AuAg3 (space group C2/m), neutral Ag vacancy (next to 8 Ag and 4 Au), 36-atom cell, Ag-rich | MACE-MPA-0 (machine-learned potential) | formation energy 0.7 eV
Ga2AlSb3 (space group I-4m2), neutral gallium vacancy (VGa), under gallium-rich conditions | r²SCAN+rVV10 | formation energy 2.5 eV
Sc2ZrGa9 (space group P4/mmm), neutral gallium vacancy (VGa) (site 4 of 4), 24-site supercell, all Δμ = 0 relative to the elemental phases | SevenNet-0 (machine-learned potential) | formation energy 1.0 eV
BaIrRhP2 (space group I-4m2), neutral barium vacancy (VBa), 25-site supercell, all Δμ = 0 relative to the elemental phases | PET-MAD-S 1.6 (machine-learned potential) | formation energy 2.4 eV
MnHfAs2 (space group P-3m1), neutral Hf vacancy, 32-atom cell, from the pure elements | r²SCAN+rVV10 (remark: doubtful: it includes the strain energy of another functional's geometry) | formation energy 2.6 eV
Zr3TiSeTe7 (space group P3m1), neutral selenium-on-tellurium antisite (SeTe) (site 7 of 7), 36-site supercell, all Δμ = 0 relative to the elemental phases | LDA (remark: doubtful: it includes the strain energy of another functional's geometry) | formation energy -0.3 eV
MgSc2Pd3 (space group P4/mmm), neutral Sc vacancy, 24-atom cell, from the pure elements | PET-OMAD-S (machine-learned potential) | formation energy 2.8 eV
CdGaAsS (space group R3m), neutral gallium vacancy (VGa), under gallium-rich conditions | r²SCAN | formation energy 4.1 eV
Sc4Rh3Cu (space group P4/mmm), neutral copper-on-scandium antisite (CuSc) (14-fold site), 32-site supercell, all Δμ = 0 relative to the elemental phases | PET-MAD-S 1.6 (machine-learned potential) | formation energy 1.5 eV
PrFeGe3 (space group I4mm), neutral iron vacancy (VFe), under iron-rich conditions | r²SCAN | formation energy 1.1 eV
rock-salt PbSe (space group Fm-3m), neutral selenium vacancy (VSe), 32-site supercell, μ_Pb at the Pb-rich limit | GGA-PBEsol (remark: doubtful) | formation energy 1.3 eV
Zr8Ga4CN3 (space group P-3m1), neutral nitrogen vacancy (VN) (site 2 of 2), 48-site supercell, all Δμ = 0 relative to the elemental phases | HSE (remark: doubtful: it includes the strain energy of another functional's geometry) | formation energy 4.6 eV
Al4TiO8 (space group C2/m), neutral aluminum vacancy (VAl), 4i site at (0.46, 0, 0.29), Al-rich conditions | r²SCAN | formation energy 12.7 eV
Mg3Hf2TiN6 (space group C2/m), neutral magnesium vacancy (VMg) (site 2 of 2), 36-site supercell, all Δμ = 0 relative to the elemental phases | r²SCAN | formation energy 6.1 eV
Ti3Pd4Al (space group Pmma), neutral titanium vacancy (VTi) (site 3 of 3), 32-site supercell, all Δμ = 0 relative to the elemental phases | GGA-PBEsol | formation energy 1.4 eV
Si7C (space group I-42m), neutral silicon vacancy (VSi) (site 2 of 3), 32-site supercell, μ_Si at the Si-rich limit | WC (remark: doubtful: it includes the strain energy of another functional's geometry) | formation energy 3.4 eV